Computed values

## rock-salt ZnO in Fm-3m
LDA (VWN) results
theoretical band-gap energy: 0.93 eV
experimental value: ZnO (P63mc): band gap = 3.2 eV (bulk)

## Ni$_{4}$ScSi$_{3}$ in Cmc2$_{1}$
DFT (r2SCAN) results
theoretical band-gap energy: 0.00 eV

## Cs2Co3Ga13 in Pmma
r2SCAN+rVV10 results
theoretical band-gap energy: 0.00 eV

## WTaSe$_{3}$Te in P3m1
r2SCAN+D3(BJ)-ATM results
theoretical band-gap energy: 0.00 eV

## WEuF$_{6}$ in C2/m
r2SCAN+U results
theoretical band-gap energy: 0.00 eV

## LiGeP in R3m
hybrid DFT (HSE06) results
theoretical band-gap energy: 0.87 eV

## SnCdP$_{2}$ in P-4m2
PBEsol0 results
theoretical band-gap energy: 1.22 eV
experimental value: SnCdP2 (chalcopyrite, I-42d): band gap = 1.15 eV

## WTa$_{3}$Nb$_{8}$ in C2/m
DFT-PBEsol results
theoretical band-gap energy: 0.00 eV